Calculated properties

Fe3Sb2O4Br4 in Cmce by r2SCAN+U+rVV10 -> Curie Weiss temperature -21 K